CdZn2S3 [Cc], electrons
functional: r2SCAN with spin–orbit coupling
highest power factor over relaxation time (300 K): 1.7 ×10¹⁰ W/(m K² s)
highest power factor over relaxation time (600 K): 4.7 ×10¹⁰ W/(m K² s)
highest power factor over relaxation time (900 K): 8.4 ×10¹⁰ W/(m K² s)

RbBe2BO3F2 [R32], negative charge carriers (e⁻)
functional: HSE06 with spin–orbit coupling
highest power factor over relaxation time (300 K): 3.1 ×10¹⁰ W/(m K² s)
highest power factor over relaxation time (600 K): 8.7 ×10¹⁰ W/(m K² s)
highest power factor over relaxation time (900 K): 16 ×10¹⁰ W/(m K² s)

Cd2GeSiAs4 [I-4], holes
functional: HSE06 with spin–orbit coupling
highest power factor over relaxation time (with a coefficient of at least 100 microvolt per K, 300 K): 5.7 ×10¹⁰ W/(m K² s)
highest power factor over relaxation time (with a coefficient of at least 100 microvolt per K, 600 K): 28 ×10¹⁰ W/(m K² s)

PtLi2H2 [Immm], valence-band holes
functional: HSE06 with spin–orbit coupling
highest power factor over relaxation time (300 K): 1.1 ×10¹⁰ W/(m K² s)
highest power factor over relaxation time (600 K): 4.9 ×10¹⁰ W/(m K² s)
highest power factor over relaxation time (900 K): 8.0 ×10¹⁰ W/(m K² s)

Cd3MgO4 [Cmmm], valence-band holes
functional: r2SCAN with spin–orbit coupling
remark: The undoped crystal's own electrons and holes change the coefficient by 10 μV/K or more up to 10¹⁸ per cm³ at 600 K and up to 10¹⁹ at 900 K, and the second set's often at heavier doping and lower temperature too. Those values, of which some even have their sign reversed, hang on the gap, and on giving electrons and holes the same relaxation time. r2SCAN usually makes a gap too narrow. HSE06 gives these bands a gap of 1.33 eV
highest power factor over relaxation time (300 K): 54 ×10¹⁰ W/(m K² s)
highest power factor over relaxation time (600 K): 110 ×10¹⁰ W/(m K² s)
highest power factor over relaxation time (900 K): 150 ×10¹⁰ W/(m K² s)

TiBa2S4 [P21/m], valence-band holes
functional: HSE06 with spin–orbit coupling
highest power factor over relaxation time (300 K): 14 ×10¹⁰ W/(m K² s)
highest power factor over relaxation time (600 K): 23 ×10¹⁰ W/(m K² s)
highest power factor over relaxation time (900 K): 26 ×10¹⁰ W/(m K² s)

CaBaO2 [Pnma], negative charge carriers (e⁻)
functional: r2SCAN with spin–orbit coupling
highest power factor over relaxation time (with a coefficient of at least 100 microvolt per K, 600 K): 10 ×10¹⁰ W/(m K² s)

α-BeI2, negative charge carriers (e⁻)
functional: HSE06 with spin–orbit coupling
highest power factor over relaxation time (300 K): 7.0 ×10¹⁰ W/(m K² s)
highest power factor over relaxation time (600 K): 18 ×10¹⁰ W/(m K² s)
highest power factor over relaxation time (900 K): 35 ×10¹⁰ W/(m K² s)

Pt2SeS [P-4m2], negative charge carriers (e⁻)
functional: HSE06 with spin–orbit coupling
highest power factor over relaxation time (300 K): 12 ×10¹⁰ W/(m K² s)
highest power factor over relaxation time (600 K): 38 ×10¹⁰ W/(m K² s)
highest power factor over relaxation time (900 K): 70 ×10¹⁰ W/(m K² s)

Ga4HgAs4S [R3m], negative charge carriers (e⁻)
functional: r2SCAN with spin–orbit coupling
remark: The undoped crystal's own electrons and holes change the coefficient by 10 μV/K or more up to 10¹⁸ per cm³ at 900 K, and the second set's often at heavier doping and lower temperature too. Those values hang on the gap, and on giving electrons and holes the same relaxation time. r2SCAN usually makes a gap too narrow. HSE06 gives these bands a gap of 1.01 eV
highest power factor over relaxation time (300 K): 0.86 ×10¹⁰ W/(m K² s)
highest power factor over relaxation time (600 K): 2.3 ×10¹⁰ W/(m K² s)
highest power factor over relaxation time (900 K): 6.4 ×10¹⁰ W/(m K² s)

α-Ca2P2O7, negative charge carriers (e⁻)
functional: r2SCAN with spin–orbit coupling
highest power factor over relaxation time (300 K): 3.0 ×10¹⁰ W/(m K² s)
highest power factor over relaxation time (600 K): 8.3 ×10¹⁰ W/(m K² s)
highest power factor over relaxation time (900 K): 14 ×10¹⁰ W/(m K² s)

clinopyroxene ZnCaGe2O6 [C2/c], valence-band holes
functional: r2SCAN with spin–orbit coupling
remark: The holes are so heavy that they may hop rather than move in bands, which the calculation assumes
highest power factor over relaxation time (300 K): 13 ×10¹⁰ W/(m K² s)
highest power factor over relaxation time (600 K): 18 ×10¹⁰ W/(m K² s)
highest power factor over relaxation time (900 K): 18 ×10¹⁰ W/(m K² s)

ABW-type LiZnPO4·H2O, negative charge carriers (e⁻)
functional: r2SCAN with spin–orbit coupling
highest power factor over relaxation time (300 K): 3.0 ×10¹⁰ W/(m K² s)
highest power factor over relaxation time (600 K): 8.4 ×10¹⁰ W/(m K² s)
highest power factor over relaxation time (900 K): 16 ×10¹⁰ W/(m K² s)

TiLa4O4Se4 [C2/m], valence-band holes
functional: HSE06 with spin–orbit coupling
highest power factor over relaxation time (300 K): 14 ×10¹⁰ W/(m K² s)
highest power factor over relaxation time (600 K): 21 ×10¹⁰ W/(m K² s)
highest power factor over relaxation time (900 K): 24 ×10¹⁰ W/(m K² s)

PbRbPS4 [P212121], valence-band holes
functional: HSE06 with spin–orbit coupling
highest power factor over relaxation time (300 K): 14 ×10¹⁰ W/(m K² s)
highest power factor over relaxation time (600 K): 20 ×10¹⁰ W/(m K² s)
highest power factor over relaxation time (900 K): 25 ×10¹⁰ W/(m K² s)

yavapaiite-type BaGe(PO4)2 [C2/m], holes
functional: HSE06 with spin–orbit coupling
highest power factor over relaxation time (300 K): 15 ×10¹⁰ W/(m K² s)
highest power factor over relaxation time (600 K): 26 ×10¹⁰ W/(m K² s)
highest power factor over relaxation time (900 K): 32 ×10¹⁰ W/(m K² s)